formula, space group, case, functional, remark, result, measured
La2PtAu, Pmc21, -, r²SCAN, -, N(E_F) 0.81 per eV per atom, -
BaSr2Ca2, P4/mbm, -, r²SCAN, -, "intraband plasma frequency 1.46 eV; square root of the mean-square Fermi velocity 2.18 ×10⁵ m/s; ρλ 55.5 ×10⁻¹⁶ Ω m²; ω_p,min 1.19 eV; maximum plasma energy ħω_p 1.58 eV; ρλ product along the best axis 49.2 ×10⁻¹⁶ Ω m²", -
RbCaPbF7, Cmcm, -, HSE, -, theoretical direct band gap 5.21 eV; theoretical electronic band gap E_g with SOC included 5.17 eV; theoretical smallest direct gap including spin–orbit coupling (SOC) 5.23 eV, -
orthorhombic Ba₂MnSnSe₅, Cmc2₁, -, r²SCAN+rVV10, -, net spin moment 0.00 μB/atom, -
monoclinic Pb₂Ni(PO₄)₂, P2₁/c, -, r²SCAN+U, -, hole mass 18° off the ab-plane normal 8.6 m₀; m_h* along b 13 m₀; valence-band hole effective mass at an angle of 18° to a 16 m₀, -
CrGa4, Im-3m, "(100) surface, ending in 4 Ga over Cr", r²SCAN, -, work function Φ 4.16 eV, -
orthorhombic Er₂Ni₂Al, Immm, -, SevenNet-l3i5 (machine-learned potential), -, frequency of the lowest Γ-point optical mode (negative values denote imaginary frequencies) 89.27 cm⁻¹, -
cubic Cu (111)/cubic C (111) contact, -, -, r²SCAN+rVV10 with HSE06 band edges, this method failed a lab check: a barrier's change between two metals on one substrate, n-type SBH 4.53 eV; p-type SBH 0.78 eV, "Cu on C (diamond): Schottky barrier for holes 1.5 eV (film, (100) face, 298 to 973 K, B-doped about 1e17 cm-3, I-V thermionic emission fit)"
Cd3Ga2HfO8, P1, "Cu substituting for Cd (site 3 of 3), 1 in 6", r²SCAN, -, net spin magnetisation per cell 1 μ_B; maximum site-projected spin moment 0.663 μ_B, -
tetragonal VRhZn, P4/nmm, under biaxial strain of -3% in the (001) plane, GGA-PBEsol, -, ΔE vs. the undeformed cell 18.94 meV atom⁻¹; average in-plane stress (tensile positive) -7.541 GPa, -
orthorhombic AuZn₂, Cmcm, -, r²SCAN, -, ε_1 at 633 nm -22; imaginary permittivity ε″ at 633 nm 21, -
Pd8Al2Sn, C2/m, -, r²SCAN, -, second-order elastic constant C44 59.2 GPa; second-order elastic constant C55 26.9 GPa; second-order elastic constant C66 65.6 GPa; second-order elastic constant C15 -11.6 GPa; second-order elastic constant C25 7.5 GPa; second-order elastic constant C35 3.0 GPa, -
cubic Ce₃HgO, Pm3̄m, -, r²SCAN+rVV10, -, net spin moment 0.00 μB/atom, -
orthorhombic Sc₃As₂Se, Immm, -, r²SCAN, -, "intraband plasma frequency 3.99 eV; square root of the mean-square Fermi velocity 6.40 ×10⁵ m/s; ρλ 20.4 ×10⁻¹⁶ Ω m²; ω_p,min 3.69 eV; maximum plasma energy ħω_p 4.28 eV; ρλ product along the best axis 18.6 ×10⁻¹⁶ Ω m²", -
tetragonal La₅Pd₂Al, I4/mcm, -, r²SCAN, -, zz component of the Pd electric-field-gradient tensor in its principal axis system -5.93 ×10²¹ V/m²; EFG asymmetry (Pd) 0.06; Pd NQCC (absolute value) 94.6 MHz; highest Pd NQR frequency 28.4 MHz; zz component of the Al electric-field-gradient tensor in its principal axis system -0.27 ×10²¹ V/m²; EFG asymmetry (Al) 0.00, -
trigonal AgScP₂S₆, P3̄1c, "F incorporated on the S sublattice (FS), under the most favorable growth conditions for the defect", r²SCAN+rVV10 with HSE06 band edges, -, formation energy with the Fermi level at midgap 1.46 eV, -
monoclinic Sc₈PtAg₂, C2/m, -, r²SCAN, -, zz component of the Ag electric-field-gradient tensor in its principal axis system -8.89 ×10²¹ V/m²; EFG asymmetry (Ag) 0.34, -
tetragonal Hf₄PtGe, P4/mcc, -, r²SCAN, -, ρ × λ (worst axis) 28.3 ×10⁻¹⁶ Ω m², -
BaAg2O2, I41/amd, -, r²SCAN, -, ab-plane hole mass 1.2 m₀; m_h* (∥ c) 3.4 m₀, -
tetragonal HgBeTe₂, P4̄m2, -, r²SCAN+rVV10, -, mean atoms-in-molecules (AIM) basin volume for Hg 28.3 Å^3; mean atoms-in-molecules (AIM) basin volume for Be 3.3 Å^3; mean atoms-in-molecules (AIM) basin volume for Te 40.3 Å^3, -
monoclinic K₄Ti₂(O₂)₂F₈·H₂O, C2/c, -, r²SCAN shifted to the HSE06 gap, -, direct absorption onset at α = 1 μm⁻¹ 4.68 eV; theoretical blueshift of the absorption onset from the bandgap 0.00 eV; direct absorption onset at α = 10 μm⁻¹ 4.70 eV; direct absorption coefficient at 589 nm 0.00 per μm; ideal PCE at 0.5 μm absorber thickness (direct transitions only) 0.0 %, -
orthorhombic MgSn₅N₄, Pmm2, -, r²SCAN+rVV10, -, net spin moment 0.00 μB/atom, -
monoclinic AgRh(SO₄)₂, C2/m, conduction electrons, HSE06 + SOC, -, Seebeck coefficient at 300 K and a carrier concentration of 1e+18 cm⁻³ -720 μV K⁻¹; Seebeck coefficient at 300 K and a carrier concentration of 1e+19 cm⁻³ -521 μV K⁻¹; Seebeck coefficient at 300 K and a carrier concentration of 1e+20 cm⁻³ -324 μV K⁻¹; Seebeck coefficient at 300 K and a carrier concentration of 1e+21 cm⁻³ -132 μV K⁻¹, -
tetragonal CuHg₂BS₄, I4̄, S-on-B antisite (SB), r²SCAN with HSE06 band edges, -, number of singly occupied orbitals in the +1 charge state 0.00; number of singly occupied orbitals in the 0 charge state 1; number of singly occupied orbitals in the -1 charge state 0.00, -
zinc-blende mercuric telluride, -, (100) facet, r²SCAN+rVV10, -, surface formation energy 0.24 J/m^2, -
tetragonal Sr₂PdAu₃As₄, P4̄m2, -, r²SCAN, -, nearest-neighbour bond length d(Au–As) 2.53 Å; nearest-neighbour bond length d(Pd–As) 2.63 Å; nearest-neighbour bond length d(Sr–Pd) 3.44 Å, -
hexagonal Ir₂BC, P6̄m2, -, GGA-PBEsol, -, D(E) averaged from about 0.4 eV below to about 0.4 eV above E_F 0.442 states/eV per atom, -
monoclinic Tl₃PaI₂Br₆, C2/m, -, r²SCAN+rVV10, -, nearest-neighbour bond length d(Pa–Br) 2.70 Å; nearest-neighbour bond length d(Tl–Br) 3.31 Å; nearest-neighbour bond length d(Tl–I) 3.34 Å, -
tetragonal C₁₆H₄₀Br₆Mg₄O₅, I4̄, -, HSE, -, theoretical E_g 6.48 eV, -
P63/mmc Re(0001) on R-3m AgScO2(0001), -, -, r²SCAN+rVV10, -, minimum interfacial distance 2.72 Å; interface dipole 1.10 eV, -
Cu4ZnFeGe2S8, Amm2, -, r²SCAN, -, E_hull 2 meV atom⁻¹; cohesive energy 3.84 eV per atom; crystallographic density D_x 4.37 g/cc, -
tetragonal Ti₂Pt₂InBi, I4̄2d, -, r²SCAN, -, average frequency weighted by the Ti partial VDOS 214 cm⁻¹; average frequency weighted by the Pt partial VDOS 118 cm⁻¹; average frequency weighted by the In partial VDOS 146 cm⁻¹; average frequency weighted by the Bi partial VDOS 112 cm⁻¹, -